DFT results

## PtSTe2Y4 in P2/m
r²SCAN+rVV10 results
n(Y 4d) per atom summed over filled states: 2.1
centroid of the occupied Y 4d PDOS (E_F = 0): -3.05 eV
n(Pt 5d) per atom summed over filled states: 8.9
centroid of the occupied Pt 5d PDOS (E_F = 0): -3.80 eV
n(Te 5s) per atom summed over filled states: 1.6
centroid of the occupied Te 5s PDOS (E_F = 0): -12.30 eV

## Ag3Cs7 in P-3m1, spin-orbit: if heavy
r²SCAN with the coupling to phonons results
remark: relaxed again to a volume 9% larger than its try's
electronic heat capacity coefficient calculated with r2SCAN, after any correction for spin-orbit interaction: 21.06 mJ/(mol K²)

## BrF3K2Pd in Amm2
r²SCAN results
E_f: -2.13 eV atom⁻¹

## TlPdCl6 in C2/m
r²SCAN+rVV10 results
net magnetic moment μ: 0.00 μ_B/atom

## AgInSeS in Cc, electrons
HSE06+SOC results
Seebeck coefficient (1e+18 cm⁻³ doping, 600 K): -331 uV/K
Seebeck coefficient (1e+19 cm⁻³ doping, 600 K): -153 uV/K
Seebeck coefficient (1e+20 cm⁻³ doping, 600 K): -48 uV/K

## Fe2Si in Pnma
r²SCAN results
net magnetic moment μ: 1.50 μ_B/atom

## TaPt5 in Cmmm, at 8 GPa
EAM (force field) results
volume: 15.1 Å3/atom

## Br10CoLa6 in P-1
r²SCAN+rVV10 results
electron effective mass m_n* (density of states): 8.3 m0
300 K effective density of conduction-band states N_C: 6e+20 cm⁻³
energy offset of the next same-spin conduction band: 0.00 eV
hole mass: 12 m0
hole density-of-states effective mass: 5.2 m0
effective DOS N_v (T = 300 K): 3e+20 cm⁻³

## TiPdSb in P-62m
r²SCAN results
⟨q_Bader⟩(Ti): 1.30 e
⟨q_Bader⟩(Pd): -0.70 e
⟨q_Bader⟩(Sb): -0.60 e

## CrInSe3 in Pnma
r²SCAN+rVV10 results
T_N: 117 K
MFA critical temperature T_c: 237 K
Θ_CW: 201 K
magnon bandwidth W: 68 meV
lowest magnon propagation speed: 2.4 km s⁻¹

## BaSn4 in Cmcm
r²SCAN results
bare Drude plasma energy: 4.98 eV
lowest unscreened intraband plasma energy over electric-field directions: 4.57 eV
lowest plasmon frequency: 11.99 eV
plasmonic quality factor −ε_1/ε_2 at 633 nm: 0.94
total solar absorptance of an opaque surface: 26 %
VLT (10 nm film): 22 %

## C16H16FN3O4 in P-1
r²SCAN+rVV10 shifted to the HSE06 gap results
refractive index at 589 nm in a direction 36° from the a axis: 1.66
RI at 589 nm (29° from the c axis): 1.81
refractive index for 589 nm light polarised at an angle of 52° to the b-axis: 2.14